{"formula": "D022 Ni3Nb", "xc": "r2SCAN", "hull distance [meV atom⁻¹]": 7, "cohesive energy per atom [eV atom⁻¹]": 5.37, "N(EF) [per eV per atom]": 0.38, "bare linear specific-heat coefficient γb [mJ/(mol K²)]": 3.60, "ρ [g/cc]": 9.26}
{"formula": "Pd2RhFe2", "sg": "C2/m, no. 12", "xc": "r2SCAN", "hull distance [meV atom⁻¹]": 87, "cohesive energy per atom [eV atom⁻¹]": 4.70, "N(EF) [per eV per atom]": 0.59, "bare linear specific-heat coefficient γb [mJ/(mol K²)]": 6.95, "ρ [g/cc]": 10.25}
{"formula": "Ga3Au6La2", "sg": "R-3c, no. 167", "xc": "r2SCAN", "hull distance [meV atom⁻¹]": 6, "cohesive energy per atom [eV atom⁻¹]": 4.03, "N(EF) [per eV per atom]": 0.51, "bare linear specific-heat coefficient γb [mJ/(mol K²)]": 13.2, "ρ [g/cc]": 12.37, "ΔHf (incl. SOC) [eV atom⁻¹]": -0.696}
{"formula": "ZrHf3Sc2N6", "sg": "C2/m, no. 12", "xc": "r2SCAN", "hull distance [meV atom⁻¹]": 13, "cohesive energy per atom [eV atom⁻¹]": 7.18, "N(EF) [per eV per atom]": 0.25, "bare linear specific-heat coefficient γb [mJ/(mol K²)]": 7.2, "ρ [g/cc]": 9.57, "ΔHf (incl. SOC) [eV atom⁻¹]": -2.049}
{"formula": "Ca3Pt7Au2", "sg": "R-3m", "xc": "r2SCAN", "hull distance [meV atom⁻¹]": 0.0, "cohesive energy per atom [eV atom⁻¹]": 5.20, "N(EF) [per eV per atom]": 0.62, "bare linear specific-heat coefficient γb [mJ/(mol K²)]": 17.5, "ρ [g/cc]": 13.81, "ΔHf (incl. SOC) [eV atom⁻¹]": -0.779}
{"formula": "GaIn2Y8", "sg": "C2/m, no. 12", "xc": "r2SCAN", "hull distance [meV atom⁻¹]": 78, "cohesive energy per atom [eV atom⁻¹]": 4.04, "N(EF) [per eV per atom]": 0.89, "bare linear specific-heat coefficient γb [mJ/(mol K²)]": 23.0, "ρ [g/cc]": 5.24}
{"formula": "Sc2FeCuC", "sg": "P4/mmm", "xc": "r2SCAN", "hull distance [meV atom⁻¹]": 78, "cohesive energy per atom [eV atom⁻¹]": 5.17, "N(EF) [per eV per atom]": 0.35, "bare linear specific-heat coefficient γb [mJ/(mol K²)]": 4.10, "ρ [g/cc]": 4.90}
{"formula": "Au2Hf4CN", "sg": "P-3m1, no. 164", "xc": "r2SCAN", "hull distance [meV atom⁻¹]": 98, "cohesive energy per atom [eV atom⁻¹]": 6.57, "N(EF) [per eV per atom]": 0.57, "bare linear specific-heat coefficient γb [mJ/(mol K²)]": 10.72, "ρ [g/cc]": 14.61, "ΔHf (incl. SOC) [eV atom⁻¹]": -0.994}